We ran r2SCAN meta-GGA on Sr8NiMn2N8 (space group C2/m) and found that its shear modulus is 34.9 GPa, its Young's modulus is 88.9 GPa, its ν is 0.27, its ρ_calc is 4.57 g/cm³, its hydrostatic bulk modulus is 63.2 GPa and its universal anisotropy factor A_U is 0.48.

We ran r2SCAN+rVV10 shifted to the HSE06 gap on trigonal Cl6NaSrTl (space group P-31c) and found that its photon energy hν at the 1 per micron onset of direct absorption is 3.61 eV, its calculated optical absorption onset relative to E_g is 0.03 eV, its photon energy hν at the 10 per micron onset of direct absorption is 4.24 eV, its absorption coefficient at 589 nm from direct transitions is 0.00 per μm and its limiting efficiency of a 0.5-micrometre-thick solar cell based on the direct absorption spectrum is 0.8 %.

We ran r2SCAN meta-GGA on monoclinic N6Ti3W (space group P2/m) (spin-restricted) and found that its formation energy is -1.22 eV per atom.

When orthorhombic Co5P2Pa (space group Immm) is calculated with r2SCAN meta-GGA, the DOS(E_F) (with SOC) is 0.48 per eV per atom.

We ran HSE06 hybrid DFT on a defect pair of Al substituting for La and Sr substituting for La (AlLa–SrLa) in hexagonal lanthanum oxide (remark: the host may rearrange around Al_La–Sr_La(+1)) and found that its E(+/0) - E_VBM is 0.70 eV and its E_CBM - E(+/0) is 4.61 eV.

When cubic Ag5Ba (space group F-43m) is calculated with r2SCAN meta-GGA, the near-Fermi-level density of states (DOS, window half-width ≈ 0.2 eV) is 0.646 states/eV per atom.

When trigonal PtS2Se2Sn (space group P-3m1) is calculated with HSE06+D3(BJ), the calculated E_g (direct) is 1.729 eV.

When trigonal MnO6PtRh (space group P-31c) is calculated with r2SCAN meta-GGA, the calculated energy gap is 0.00 eV.

We ran r2SCAN+rVV10 on tetragonal PuSbTe (space group P4/nmm) and found that its calculated band gap with SOC is 0.00 eV.

We ran r2SCAN+rVV10 shifted to the HSE06 gap on trigonal ordered Cs1.5Li0.5MgBr4 (space group P-3m1) and found that its refractive index at 589 nm (E ⊥ c) is 1.72 and its refractive index n_c at 589 nm is 1.74.

When CaCe2S2F4 (space group I4/mmm) is calculated with r2SCAN meta-GGA, the site-resolved magnetic moment (Ce) is 0.96 Bohr magnetons.

When the SiGe/La0.9Ti0.1O1.55 interface is calculated with dielectric-dependent PBE0 (remark: a learned potential made the glass; this method failed its lab check), the calculated energy gap of the insulator is 5.113 eV.

We ran r2SCAN+U+rVV10 on monoclinic GeO7W2 (space group P21/c) and found that its mean atomic volume is 10.8 Å³ per atom.

When monoclinic As2CSc6 (space group P21/c) is calculated with r2SCAN meta-GGA, the average net Bader charge per Sc atom is 1.16 e, the average net Bader charge per C atom is -2.42 e and the average net Bader charge per As atom is -2.28 e.

We ran DFT (PBEsol) on Cl substituting for Se (next to 2 Hf and 1 Te) in a sheet of HfTeSe4 (1 in 24) and found that its WF is 4.49 eV.

We ran r2SCAN+rVV10 on InNb4Te4Se4 (space group R3m) and found that its ρ_calc is 6.33 g/cm³, its energy above the convex hull of competing phases is 18 meV per atom and its crystal binding energy relative to isolated atoms is 4.63 eV per atom.